CaRe4SiB in Amm2, No. 38 was studied in a learned potential, on a structure that the potential relaxed and DFT didn't, where its V_MLIP (MLIP-relaxed geometry, not DFT-relaxed) equals 15.45 Å3/atom, its E_f (MLIP energy and geometry, not DFT-relaxed) equals -0.024 eV per atom and its ML-potential decomposition energy (negative if stable, structure relaxed by the potential and not by DFT) equals 236 meV per atom.
Within a learned potential, on a structure that the potential relaxed and DFT didn't, Co2MoGe in P63/mmc, No. 194 is found to have a V_MLIP (MLIP-relaxed geometry, not DFT-relaxed) of 12.64 Å3/atom, an E_f (MLIP energy and geometry, not DFT-relaxed) of -0.074 eV per atom and a ML-potential decomposition energy (negative if stable, structure relaxed by the potential and not by DFT) of 66 meV per atom.
Mn3O8H4 in P-1, No. 2 was studied in a learned potential, on a structure that the potential relaxed and DFT didn't, where its V_MLIP (MLIP-relaxed geometry, not DFT-relaxed) equals 7.68 Å3/atom, its E_f (MLIP energy and geometry, not DFT-relaxed) equals -1.468 eV per atom and its ML-potential decomposition energy (negative if stable, structure relaxed by the potential and not by DFT) equals 79 meV per atom.
Within a learned potential, on a structure that the potential relaxed and DFT didn't, Pb2Sn2O7 in Fd-3m, No. 227 is found to have a V_MLIP (MLIP-relaxed geometry, not DFT-relaxed) of 13.14 Å3/atom, an E_f (MLIP energy and geometry, not DFT-relaxed) of -1.439 eV per atom and a ML-potential decomposition energy (negative if stable, structure relaxed by the potential and not by DFT) of 125 meV per atom.